Calculated properties

r2SCAN+U run on WMnO3Cl2 (Cmcm) finished: average volume per atom = 18 A^3/atom
r2SCAN+D3(BJ) run on VW2S3Se3 (Cm) finished: average volume per atom = 19 A^3/atom
r2SCAN run on Co3Se8 (R-3) finished: average volume per atom = 18 A^3/atom
HSE06 run on KLiNb2O6 (R3) (remark: doubtful) finished: average volume per atom = 13 A^3/atom
r2SCAN+rVV10 run on Sr3Al2O6 (I4/mmm) finished: average volume per atom = 13 A^3/atom
r2SCAN+rVV10 run on BiSb3STe5 (Pm) finished: average volume per atom = 32 A^3/atom
r2SCAN+rVV10 run on NaFr3Br4 (Cmmm) finished: average volume per atom = 44 A^3/atom
AM05 run on K2NaNbSe4 (I-42m) finished: average volume per atom = 30 A^3/atom
HISS run on SnNi6Ta (P4/mmm), +2% (110) biaxial strain finished: average volume per atom = 12 A^3/atom
r2SCAN run on CoPaC (P4_2/mmc) finished: average volume per atom = 15 A^3/atom
r2SCAN run on RuRhAl2 (P4/mmm) finished: average volume per atom = 13 A^3/atom
r2SCAN run on ordered Mg0.4Zn0.4Cd0.2Se0.8Te0.2 (Cm), Cm-type order, 47% pairs of dissimilar atoms finished: average volume per atom = 27 A^3/atom